Calculated properties

Task: estimate the HSE06 result for Ge10Si7 [R-3m, no. 166].
Answer: volume of the unit cell (hexagonal axes, 102 atoms) 2539 Å³